First-principles data

Task: estimate the DFT-HSE06 result for TlNO3-III in Pnma.
Answer: calculated band gap E$_g$ 4.55 eV

Task: estimate the DFT-r2SCAN result for Al$_3$FeSc$_3$Ge$_2$ in P$\bar{6}$2m.
Answer: mean Bader basin volume V$_{Bader}$ of Sc 11.5 Å^3, mean Bader basin volume V$_{Bader}$ of Fe 27.6 Å^3, mean Bader basin volume V$_{Bader}$ of Al 10.9 Å^3 and mean Bader basin volume V$_{Bader}$ of Ge 29.2 Å^3

Q: What does DFT-r2SCAN give for CuLa$_3$Ge$_3$ in Imm2?
A: The density is 6.61 g/cm³, the energy relative to competing phases is 48 meV/atom, the E$_{coh}$ is 4.73 eV atom⁻¹ and the total DOS at the Fermi energy is 0.46 per eV per atom.

Q: What does DFT-HSE06 give for MgCdZnTeSe2 in C2?
A: The m$_e$* is 0.14 m_e.

Task: estimate the DFT-r2SCAN result for Ir$_3$GdB$_2$ in P6/mmm.
Answer: occupation n_2p per B atom 2.5 and B 2p-band center vs. E$_F$ (occupied states) -5.52 eV

Q: What does DFT-r2SCAN give for SnAl$_2$Sr$_3$O$_9$ in P$\bar{3}$m1?
A: The vibrational Helmholtz free energy at 50 K is 58 meV/atom, the vibrational Helmholtz free energy at 100 K is 57 meV/atom, the vibrational Helmholtz free energy at 200 K is 47 meV/atom, the vibrational Helmholtz free energy at 298 K is 28 meV/atom, the vibrational Helmholtz free energy at 600 K is -66 meV/atom and the vibrational Helmholtz free energy at 1000 K is -247 meV/atom.

Task: estimate the r2SCAN+rVV10 shifted to the HSE06 gap result for PtP$_2$S$_6$ in C2.
Answer: n(589 nm, E ⊥ ab) 3.21, refractive index n$_a$ at 589 nm 3.98 and RI at 589 nm (along b) 4.08

Task: estimate the DFT-r2SCAN result for TiNbZnSn in Pmmm.
Answer: N(E$_F$) with SOC 0.48 per eV per atom

Q: What does DFT-r2SCAN give for the (1 1 0) surface of Ga$_2$Cu$_2$Se$_3$S in C2 (terminated by S over Ga, from the bulk band edges)?
A: The surface ionisation energy is 5.28 eV.

Q: What does r2SCAN+U give for Y2CoPdO6 in P21/c?
A: The 46 component of the elastic stiffness tensor in Voigt notation is 5.6 GPa.

Q: What does DFT-PBEsol give for Y$_2$LiC$_3$O$_9$F in P$\bar{6}$m2?
A: The formation energy per atom is -2.42 eV atom⁻¹.

Task: estimate the r2SCAN+rVV10 and r2SCAN result for 4H-SnSe2 in P63mc.
Answer: ν of the strongest IR band 148 1/cm, highest infrared intensity among the vibrational modes 716 km/mol, combined IR intensity of all vibrational modes 766 km/mol and highest polar LO phonon frequency 259 1/cm

Task: estimate the DFT-r2SCAN result for Nb14WGe in Cmmm.
Answer: plasma energy 4.91 eV, rms electron group velocity at E$_F$ 4.03 ×10⁵ m/s, ρ$_0$ × λ 8.89 ×10⁻¹⁶ Ω m², smallest principal plasma frequency 4.02 eV, maximum plasma energy ħω_p 6.09 eV and ρ$_{0λ}$ along the best axis 5.69 ×10⁻¹⁶ Ω m²

Task: estimate the DFT-PBEsol result for MgBaSi in Pnma.
Answer: formation energy per atom -0.40 eV atom⁻¹

Task: estimate the r2SCAN+rVV10 result for Bi$_2$Y$_4$TeSe in P2/m.
Answer: DOS at the Fermi level 0.40 per eV per atom

Q: What does DFT-HSE06 give for the (010) surface of Hg2Zn3S4Se in Cm (7.9 Å film)?
A: The CBM depth below vacuum is 4.02 eV.

Q: What does DFT-PBEsol give for PdMoGe in P$\bar{6}$2m?
A: The wavenumber of the lowest-lying optical phonon at the Brillouin zone centre (negative if imaginary) is 64.39 1/cm.

Task: estimate the DFT-r2SCAN result for Cu and In on each other's sites in Zr2Cu2In in P42/mnm (charge: 0).
Answer: antisite pair formation energy (nearby sites) 1.69 eV

Task: estimate the DFT-r2SCAN result for In$_9$Pd$_2$Ba in P6/mmm.
Answer: Ba-5d N(E$_F$) per eV per Ba atom 0.45, Pd-4d N(E$_F$) per eV per Pd atom 0.23, In-5s N(E$_F$) per eV per In atom 0.15 and In-5p N(E$_F$) per eV per In atom 0.25

Q: What does DFT-r2SCAN give for Ti$_2$Pb$_3$O$_7$ in I4/mmm?
A: The formation energy per atom is -2.26 eV atom⁻¹.

Q: What does DFT-HSE06 give for SrMn2ScAsO3 in I4mm?
A: The calculated minimum direct band gap is 3.20 eV.

Task: estimate the DFT-r2SCAN result for AuPd$_5$Sc$_6$ in Cmmm.
Answer: reflectance at a wavelength of 450 nm 21 %, reflectance at a wavelength of 550 nm 40 %, reflectance at a wavelength of 633 nm 59 % and reflectance at a wavelength of 650 nm 62 %

Q: What does DFT-r2SCAN give for Sm$_3$WO$_9$B in P6$_3$?
A: The Fröhlich coupling constant α for electrons is 4.46, the e⁻ polaron binding energy is 313 meV, the electron polaron mass is 10 m_e and the effective LO phonon energy ħω_LO is 66 meV.

Task: estimate the PET-OMat-S (machine-learned potential) result for RhCu2Al in F-43m.
Answer: wavenumber of the lowest-lying optical phonon at the Brillouin zone centre (negative if imaginary) 154.4 1/cm